Simulation summary

| formula | symmetry | system | method | result |
|---|---|---|---|---|
| In4CuAg3Te8 | No. 81 | n-type carriers | HSE06 + SOC | Seebeck coefficient S at T = 300 K and doping concentration 1e+18 cm⁻³ -181 uV/K; Seebeck coefficient S at T = 300 K and doping concentration 1e+19 cm⁻³ -60 uV/K |
| IrNiBa2Si2 | No. 115 | - | r2SCAN+rVV10 | mean Bader atomic volume of barium 38.8 Å3; mean Bader atomic volume of nickel 13.8 Å3; mean Bader atomic volume of iridium 24.5 Å3; mean Bader atomic volume of silicon 22.2 Å3 |